Computed values

According to DFT-r2SCAN, LiN2NaTi in C2/m, monoclinic has a formation energy per atom of -1.1 eV per atom.

According to DFT-HSE06, HfTa3SiB3O16 in P-4m2 has a formation energy per atom of -2.9 eV per atom.

According to DFT-HSE06, AlF4H2O2Sc in Imma, orthorhombic has a formation energy per atom of -3.0 eV per atom.

According to DFT-r2SCAN, Au4Cu2Zn3 in C2/m, monoclinic has a formation energy per atom of -0.2 eV per atom.

According to DFT-r2SCAN, AlCu14Mn in Amm2, orthorhombic has a formation energy per atom of 0.0 eV per atom.

According to DFT-r2SCAN, As4Ba3Cu4 in Immm, orthorhombic has a formation energy per atom of -0.6 eV per atom.

At the DFT-r2SCAN level, Ag14AuPt in Amm2, orthorhombic shows a formation energy per atom of 0.0 eV per atom.

At the DFT-HSE06 level, N4NbRuTi2 in P-6m2, hexagonal shows a formation energy per atom of -0.8 eV per atom.